First-principles data

formula, symmetry, case, functional, remark, result
SrSi on 4H-SiC(0001), -, -, r²SCAN, -, γ_int 1.85 J m⁻²
ZnS, -, "Be migration by the interstitial mechanism, zinc-blende, charge +2", CCSD(T) embedded in RPA+, this method missed its lab check, migration energy for three-dimensional diffusion 1.41 eV
tetragonal Nb3Au2, "I4/mmm, tetragonal", -, r²SCAN, -, shear modulus μ 60.9 GPa; elastic modulus 165 GPa; Poisson ratio 0.35; density ρ 12.6 g/cc; B 187 GPa; A^U 0.28
amorphous Sb37Ge6Te57, -, -, r2SCAN+rVV10, a learned potential made the glass; its conductivities tend to be high, k_min(300 K) in the Cahill-Pohl model 0.23 W/mK; Cahill-Pohl minimum thermal conductivity at high temperature 0.24 W/mK; longitudinal sound velocity v_l 2.20 km s⁻¹; v_T 1.18 km s⁻¹
hexagonal La2Ti3O9, "P63/m, hexagonal", -, r²SCAN, -, absolute value of the nuclear quadrupole coupling constant of titanium 36.2 MHz; maximum titanium nuclear quadrupole resonance (NQR) frequency 7.76 MHz
monoclinic Sn3Br5F, "C2/m, monoclinic", -, r2SCAN+rVV10, -, average volume per atom 32.0 Å³/atom
orthorhombic LaMg4Co, "Pmma, orthorhombic", -, r²SCAN, -, C44 29.6 GPa; C55 36.8 GPa; C66 42.7 GPa
trigonal KSrUBr6, "P-31c, trigonal", -, HSE06, -, largest sphere-integrated U moment magnitude 2.79 μ_B
monoclinic BaSr2UO6, "Pc, monoclinic", -, r2SCAN shifted to the HSE06 gap+SOC, -, direct optical absorption onset E_onset at 1 μm⁻¹ 4.00 eV; computed absorption onset energy minus bandgap 0.16 eV; direct optical absorption onset E_onset at 10 μm⁻¹ 5.44 eV; coefficient of direct absorption for 589 nm light 0.00 per μm; maximum theoretical PV efficiency for a 0.5-micrometer-thick absorber (direct absorption only) 0.1 %
rhombohedral CaYbAsBr, "R3m, rhombohedral", -, r2SCAN+rVV10, -, bandgap calculated with spin–orbit coupling (SOC) 0.00 eV
monoclinic Sr4MnPdO6, "C2/m, monoclinic", -, HSE06, -, magnetic moment per atom 0.42 Bohr magnetons per atom
tetragonal ZnCdHg2S4, "I-4, tetragonal", -, PET-MAD-S 1.6 (machine-learned potential), -, bulk elastic modulus 60 GPa